First-principles data

WC gives MgCu$_2$SiS$_2$Se$_2$ in C2 a conventional cell volume of 319.6 Å³ and a number of formula units Z of 2.